We ran DFT (PBE) on SrMgAu (Pnma) and found that its compression modulus is 40 GPa.